DFT results

According to r2SCAN+rVV10, the (001) face of stannous sulfate (SnSO4) (Pnma, no. 62) (outermost layer 2 O, subsurface Sn and S, from the bulk band edges) has an E_vac − E_VBM of 7.0 eV.